Computed values

DD-RSH-CAM predicts that Nd on Pd's site in PdSeO3 (space group C2/m) (remark: further charges may be stable; 4f levels left out) has a transition level above valence band (+1/0) of 2.27 eV and a transition level below conduction band (+1/0) of 1.46 eV.